Simulation summary

Crystal; Space group; Functional; Result
Ti2Ta2Nb5; P-1; DFT (r2SCAN); "stiffness matrix element C44 35.5 GPa; stiffness matrix element C55 45.0 GPa; stiffness matrix element C66 39.9 GPa; stiffness matrix element C14 0.6 GPa; stiffness matrix element C15 3.8 GPa; stiffness matrix element C16 0.0 GPa"
geikielite (magnesium metatitanate); R-3, no. 148; DFT (r2SCAN); stiffness matrix element C15 5.3 GPa
zinc metatitanate (ZnTiO3); R-3c, no. 167; DFT (r2SCAN); "stiffness matrix element C11 408 GPa; stiffness matrix element C12 193 GPa; stiffness matrix element C13 135 GPa; stiffness matrix element C33 290 GPa; stiffness matrix element C44 101 GPa; stiffness matrix element C14 -19.1 GPa"
tolbachite (CuCl2); C2/m; r²SCAN+rVV10; "stiffness matrix element C11 31.2 GPa; stiffness matrix element C12 14.2 GPa; stiffness matrix element C13 8.0 GPa; stiffness matrix element C22 130 GPa; stiffness matrix element C23 10.4 GPa; stiffness matrix element C33 26.4 GPa"